{"compound": "Rh4CsSb12", "space_group": "Im-3, No. 204", "method": "r²SCAN", "volume of the conventional unit cell [Å³]": 837.1, "number of formula units Z": 2}
{"compound": "rutile germanium dioxide", "space_group": "P4_2/mnm, No. 136", "method": "PET-OMat-S (machine-learned potential)", "volume of the conventional unit cell [Å³]": 58.56, "number of formula units Z": 2}
{"compound": "Cd2OBr2", "space_group": "P-3m1, No. 164", "method": "r²SCAN+rVV10", "unit cell volume (Z = 1) [Å³]": 105.8}
{"compound": "Cd3SnSe4", "space_group": "Pm-3m", "method": "GGA-PBEsol", "volume of the conventional unit cell [Å³]": 185.5, "number of formula units Z": 1}
{"compound": "Pb2ZnBeP2As2", "space_group": "P1, No. 1", "method": "GGA-PBEsol", "volume of the conventional unit cell (Z = 1) [Å³]": 185.6, "volume per atom [Å³]": 23.20}
{"compound": "SnPb4Se4Te", "space_group": "R3m, No. 160", "method": "PET-OMat-S (machine-learned potential)", "cell volume (hexagonal axes, Z = 3) [Å³]": 919.1, "volume per atom [Å³]": 30.64}
{"compound": "Ba2ZnGaN", "space_group": "P21/m", "method": "r²SCAN+rVV10", "unit cell volume (10 atoms) [Å³]": 270.1}
{"compound": "CuAsS2", "space_group": "Pna21", "method": "r²SCAN", "cell volume V (16 atoms) [Å³]": 338.7}
{"compound": "Ti5TaFe4", "space_group": "P4/mmm", "method": "r²SCAN", "unit cell volume [Å³]": 136.6, "number of atoms in the cell": 10, "volume per atom [Å³]": 13.66}
{"compound": "Ta2TiBaO8", "space_group": "P-3m1, No. 164", "method": "r²SCAN+rVV10", "unit-cell volume (12 atoms) [Å³]": 200.6}
{"compound": "MgGeO2", "space_group": "P4mm, No. 99", "method": "DFT-LDA", "volume of the conventional unit cell [Å³]": 172.1, "number of formula units Z": 3}
{"compound": "MnP-type platinum silicide", "method": "LAK", "cell volume [Å³]": 123.5, "number of atoms in the cell": 8}
{"compound": "SnBaN2", "space_group": "P4/nmm, No. 129", "method": "PET-MAD-S 1.6 (machine-learned potential)", "unit-cell volume [Å³]": 141.9, "number of formula units Z": 2}
{"compound": "SnPb", "space_group": "R-3m, No. 166", "method": "r²SCAN", "volume of the conventional unit cell (hexagonal axes, 24 atoms) [Å³]": 929.1}
{"compound": "SnPbAgLiS2Se2", "space_group": "P1, No. 1", "method": "SevenNet-0 (machine-learned potential)", "unit-cell volume [Å³]": 211.6, "number of formula units Z": 1}
{"compound": "IrReWB6", "space_group": "Ama2, No. 40", "method": "r²SCAN", "cell volume V (Z = 4) [Å³]": 331.6}
{"compound": "Mn4SiO10", "space_group": "P-42_1m, No. 113", "method": "r²SCAN+U", "unit cell volume [Å³]": 268.2, "number of formula units Z": 2}
{"compound": "lithium tellurite", "space_group": "C2/c, No. 15", "method": "r²SCAN+D4", "unit cell volume [Å³]": 639.4, "number of atoms in the cell": 48}
{"compound": "ScCsCl4", "space_group": "R-3m, No. 166", "method": "GGA-PBEsol", "volume of the unit cell (hexagonal axes) [Å³]": 510.4, "number of formula units Z": 3}
{"compound": "Be2SrN2", "space_group": "I4/mcm, No. 140", "method": "PET-OMat-S (machine-learned potential)", "volume of the unit cell (Z = 4) [Å³]": 240.9}
{"compound": "ZrGeTe4", "space_group": "Cmc21", "method": "vdW-DF3-opt2", "volume of the unit cell [Å³]": 704.2, "number of formula units Z": 4}
{"compound": "Au7LiO4", "space_group": "C2/m, No. 12", "method": "GGA-PBEsol", "unit cell volume (Z = 2) [Å³]": 394.7}
{"compound": "Al6CuNiMo2", "space_group": "Amm2, No. 38", "method": "PET-OMat-S (machine-learned potential)", "volume of the unit cell (20 atoms) [Å³]": 286.6}
{"compound": "PbSi2Ge2", "space_group": "Cm", "method": "SOGGA", "unit cell volume [Å³]": 483.6, "number of formula units Z": 4, "volume per atom [Å³]": 24.18}
{"compound": "NdYb3S6", "space_group": "P21/m", "method": "r²SCAN+rVV10", "unit cell volume [Å³]": 454.6, "number of atoms in the cell": 20}
{"compound": "Pt2COCl4", "space_group": "P-1, No. 2", "method": "r²SCAN+D4", "unit cell volume (Z = 2) [Å³]": 363.4}
{"compound": "CaSO4", "space_group": "Pmn21", "method": "GGA-PBE", "unit-cell volume (Z = 2) [Å³]": 165.0}
{"compound": "Co7Zr4Ge6", "space_group": "Im-3m, No. 229", "method": "GGA-PBE", "conventional cell volume (34 atoms) [Å³]": 489.5}
{"compound": "pyrite-type platinum dibismuthide", "method": "PET-MAD-S 1.6 (machine-learned potential)", "cell volume [Å³]": 309.9, "number of atoms in the cell": 12}
{"compound": "In2SbN", "space_group": "P-4m2, No. 115", "method": "GGA-PBEsol", "unit cell volume (4 atoms) [Å³]": 94.36}
{"compound": "Ga2Ag2SSe3", "space_group": "R3m, No. 160", "method": "r²SCAN+D3(BJ)", "cell volume (hexagonal axes, 24 atoms) [Å³]": 538.6}
{"compound": "InGa3S4", "space_group": "P3m1", "method": "PBE+D3(BJ)", "unit cell volume (8 atoms) [Å³]": 181.7, "volume per atom [Å³]": 22.71}